Zr2IrPtGeSb (Pmm2) was studied in r2SCAN meta-GGA, where its volume of the conventional unit cell equals 122.5 Å³ and its number of atoms in the cell equals 6.
Within PET-MAD-S 1.6 (machine-learned potential), MgSiSb2 (R-3m) is found to have a unit cell volume (hexagonal axes) of 286.4 Å³ and a number of formula units Z of 3.
YLiO2 (P6_3/mmc) was studied in PBEsol+U, where its unit cell volume (Z = 2) equals 120.0 Å³.
Within PET-MAD-S 1.6 (machine-learned potential), AgPS3 (C2/m) is found to have a unit cell volume (20 atoms) of 442.2 Å³ and a volume per atom of 22.11 Å³.
Within r2SCAN meta-GGA, BaMg2 (P6_3/mmc) is found to have a unit cell volume of 407.3 Å³ and a number of formula units Z of 4.
SrMn3Cr4O12 (Im-3) was studied in PBE+U, where its volume of the conventional unit cell (Z = 2) equals 422.4 Å³.
Mo4W2CoIr (Pm) was studied in PET-OMat-S (machine-learned potential), where its volume of the conventional unit cell equals 121.2 Å³ and its number of formula units Z equals 1.
Within r2SCAN+rVV10, Mg2CuAgAl2 (C2/m) is found to have a volume of the unit cell of 200.0 Å³ and a number of atoms in the cell of 12.
Within rVV10, Zr3Sn2S5Se5 (P3m1) is found to have a unit cell volume (Z = 1) of 373.3 Å³.
Within r2SCAN meta-GGA, Ti2MnPtC (P4/mmm) is found to have a cell volume (5 atoms) of 67.40 Å³ and a volume per atom of 13.48 Å³.
Lu2Ti3O7S2 (Pbcm) was studied in HSE06 hybrid DFT, where its unit cell volume (Z = 4) equals 878.1 Å³ and its volume per atom equals 15.68 Å³.
Within GGA-PBE, KSn3P3 (Pnma) is found to have a cell volume V of 824.8 Å³ and a number of atoms in the cell of 28.
Within r2SCAN+D3(BJ)-ATM, Na2Cu2ZrTe4 (C2/m) is found to have a cell volume V (18 atoms) of 453.9 Å³.
MgBe2Se3 (Cc) was studied in PET-MAD-S 1.6 (machine-learned potential), where its cell volume (24 atoms) equals 477.6 Å³ and its volume per atom equals 19.90 Å³.
Within BEEF-vdW, SrMg2In2 (I4/mmm) is found to have a unit cell volume of 297.1 Å³ and a number of atoms in the cell of 10.
Within GGA-PBEsol, Hg7Se5Te2 (R3m) is found to have a unit-cell volume (hexagonal axes) of 1285 Å³ and a number of atoms in the cell of 42.
Within r2SCAN meta-GGA, MgZn2S2Se (I4mm) is found to have a volume of the unit cell of 224.7 Å³ and a number of atoms in the cell of 12.
NbMoN (P4/nmm) was studied in HISS, where its cell volume equals 72.54 Å³ and its number of atoms in the cell equals 6.
Within r2SCAN+rVV10, Sn2GeBr6 (P-3m1) is found to have a conventional cell volume of 290.2 Å³, a number of formula units Z of 1 and a volume per atom of 32.24 Å³.
Within r2SCAN+rVV10, CaHfCl6 (P312) is found to have a unit cell volume (8 atoms) of 227.5 Å³.
Within r2SCAN meta-GGA, IrAl (P2_13) is found to have a unit cell volume of 112.1 Å³, a number of formula units Z of 4 and a volume per atom of 14.02 Å³.
Within DFT-LDA, Si3C (P3m1) is found to have a cell volume V of 57.20 Å³, a number of atoms in the cell of 4 and a volume per atom of 14.30 Å³.
MoCo2Au2 (P-3m1) was studied in OFR2, where its unit cell volume (5 atoms) equals 72.21 Å³.
ZrHfO4 (I4_1/a) was studied in r2SCAN meta-GGA, where its cell volume (24 atoms) equals 267.0 Å³.